First-principles data

Li3OsAl2 in P4/nmm was studied in r²SCAN, where its unit cell volume (12 atoms) equals 200.8 Å³.
Within r²SCAN+SOC, Cd₂HgZnS₄ in Pmm2, #25 is found to have a unit cell volume of 190.8 Å³, a number of formula units Z of 1 and a volume per atom of 23.84 Å³.
SnMo(PO₄)₂ in C2/m, #12 was studied in r²SCAN+U, where its unit cell volume (Z = 2) equals 319.0 Å³ and its volume per atom equals 13.29 Å³.
Within PBE, marcasite iron disulfide is found to have a unit cell volume (6 atoms) of 81.36 Å³.
Within r²SCAN+U, V₂Mo₂O₁₁ in C2/c, #15 is found to have a unit cell volume of 1019 Å³, a number of atoms in the cell of 60 and a volume per atom of 16.98 Å³.
Within PET-OMat-S (machine-learned potential), PtNiSi in P3m1, #156 is found to have a unit cell volume of 81.52 Å³ and a number of atoms in the cell of 6.
Within PET-MAD-S 1.6 (machine-learned potential), hcp Li in P63/mmc is found to have a unit cell volume (2 atoms) of 42.27 Å³.
L12 Fe₃Ge was studied in r²SCAN (remark: doubtful), where its unit cell volume equals 49.70 Å³ and its number of atoms in the cell equals 4.